Calculated properties

r2SCAN+U predicts that Sr2AlMoO6 in I4/mmm has a highest lattice vibrational frequency of 852 cm^-1, a phonon band center of 345 cm^-1, a Θ_D from the first moment of the phonon DOS of 662 K, a maximum phonon gap of 44 cm^-1, a zero-point energy (ZPE) of 64.2 meV atom⁻¹ and a specific heat at constant volume at 298 K of 0.492 kJ/(kg K).
DFT-r2SCAN gives PrFeGe3 in I4mm a highest lattice vibrational frequency of 312 cm^-1, a phonon band center of 156 cm^-1, a Θ_D from the first moment of the phonon DOS of 299 K, a maximum phonon gap of 44 cm^-1, a zero-point energy (ZPE) of 29.0 meV atom⁻¹ and a specific heat at constant volume at 298 K of 0.284 kJ/(kg K).
r2SCAN+rVV10 predicts that trigonal Na3ScBr6 in P-31c has a highest lattice vibrational frequency of 292 cm^-1, a phonon band center of 123 cm^-1, a Θ_D from the first moment of the phonon DOS of 235 K, a maximum phonon gap of 41 cm^-1, a zero-point energy (ZPE) of 22.8 meV atom⁻¹ and a specific heat at constant volume at 298 K of 0.405 kJ/(kg K).
DFT-r2SCAN predicts that BaNpO4(OH)·H2O in P-1 has a highest lattice vibrational frequency of 3625 cm^-1, a highest Γ-point LO phonon wavenumber of 3625 cm^-1, a phonon band center of 682 cm^-1, a Θ_D from the first moment of the phonon DOS of 1308 K, a maximum phonon gap of 1861 cm^-1 and a zero-point energy (ZPE) of 126.8 meV atom⁻¹.
r2SCAN+U gives Mg7NiO8 in P4/mmm a highest lattice vibrational frequency of 690 cm^-1, a highest Γ-point LO phonon wavenumber of 688 cm^-1, a phonon band center of 392 cm^-1, a Θ_D from the first moment of the phonon DOS of 752 K, a maximum phonon gap of 0 cm^-1 and a zero-point energy (ZPE) of 72.9 meV atom⁻¹.
DFT-r2SCAN gives rhombohedral GdBiO3 in R-3 a highest lattice vibrational frequency of 598 cm^-1, a highest Γ-point LO phonon wavenumber of 598 cm^-1, a phonon band center of 256 cm^-1, a Θ_D from the first moment of the phonon DOS of 491 K, a maximum phonon gap of 0 cm^-1 and a zero-point energy (ZPE) of 47.6 meV atom⁻¹.
DFT-r2SCAN gives trigonal Rb2GeF6 a highest lattice vibrational frequency of 634 cm^-1, a highest Γ-point LO phonon wavenumber of 634 cm^-1, a phonon band center of 260 cm^-1, a Θ_D from the first moment of the phonon DOS of 499 K, a maximum phonon gap of 85 cm^-1 and a zero-point energy (ZPE) of 48.4 meV atom⁻¹.
r2SCAN+rVV10 predicts that tetragonal AgAl5Te8 in P-42m has a highest lattice vibrational frequency of 368 cm^-1, a highest Γ-point LO phonon wavenumber of 368 cm^-1, a phonon band center of 163 cm^-1, a Θ_D from the first moment of the phonon DOS of 313 K, a maximum phonon gap of 93 cm^-1 and a zero-point energy (ZPE) of 30.3 meV atom⁻¹.
DFT-r2SCAN gives tetragonal Sr2Nb5O9 in P4/mmm (remark: has imaginary modes; may be too low, without LO-TO splitting) a highest lattice vibrational frequency of 745 cm^-1.
r2SCAN+rVV10 predicts that hexagonal Ba2Mn2Sb2O in P63/mmc has a highest lattice vibrational frequency of 600 cm^-1, a highest Γ-point LO phonon wavenumber of 600 cm^-1, a phonon band center of 155 cm^-1, a Θ_D from the first moment of the phonon DOS of 297 K, a maximum phonon gap of 224 cm^-1 and a zero-point energy (ZPE) of 28.8 meV atom⁻¹.
DFT-r2SCAN predicts that hexagonal close-packed Y has a highest lattice vibrational frequency of 151 cm^-1, a phonon band center of 110 cm^-1, a Θ_D from the first moment of the phonon DOS of 210 K, a maximum phonon gap of 0 cm^-1, a zero-point energy (ZPE) of 20.4 meV atom⁻¹ and a specific heat at constant volume at 298 K of 0.274 kJ/(kg K). Experimentally, Y (P63/mmc) has a Debye temperature of 256 K (low temperature).
DFT-r2SCAN predicts that Rb3MgH5 in I4/mcm has a highest lattice vibrational frequency of 1372 cm^-1, a phonon band center of 440 cm^-1, a Θ_D from the first moment of the phonon DOS of 844 K, a maximum phonon gap of 479 cm^-1, a zero-point energy (ZPE) of 81.9 meV atom⁻¹ and a specific heat at constant volume at 298 K of 0.546 kJ/(kg K).
DFT-r2SCAN predicts that WTeO6 in R-3 has a highest lattice vibrational frequency of 983 cm^-1, a phonon band center of 409 cm^-1, a Θ_D from the first moment of the phonon DOS of 785 K, a maximum phonon gap of 139 cm^-1, a zero-point energy (ZPE) of 76.1 meV atom⁻¹ and a specific heat at constant volume at 298 K of 0.353 kJ/(kg K).
DFT-r2SCAN predicts that orthorhombic MgZnNI in Pnma has a highest lattice vibrational frequency of 739 cm^-1, a highest Γ-point LO phonon wavenumber of 739 cm^-1, a phonon band center of 257 cm^-1, a Θ_D from the first moment of the phonon DOS of 492 K, a maximum phonon gap of 89 cm^-1 and a zero-point energy (ZPE) of 47.7 meV atom⁻¹.
r2SCAN+U gives Ni2TiO4 in Fd-3m a highest lattice vibrational frequency of 794 cm^-1, a highest Γ-point LO phonon wavenumber of 779 cm^-1, a phonon band center of 369 cm^-1, a Θ_D from the first moment of the phonon DOS of 707 K, a maximum phonon gap of 121 cm^-1 and a zero-point energy (ZPE) of 68.6 meV atom⁻¹.
DFT-r2SCAN gives Sr2FeCrAsO3 in P4/nmm a highest lattice vibrational frequency of 699 cm^-1, a highest Γ-point LO phonon wavenumber of 694 cm^-1, a phonon band center of 262 cm^-1, a Θ_D from the first moment of the phonon DOS of 503 K, a maximum phonon gap of 16 cm^-1 and a zero-point energy (ZPE) of 48.8 meV atom⁻¹.